Q: What does rev-vdW-DF2 give for LiSnAs (space group R-3m)?
A: The average volume per atom is 23 Å³ per atom.

Task: estimate the r²SCAN result for Zr2Ga (space group I4/mcm).
Answer: density of states at the Fermi energy 0.85 per eV per atom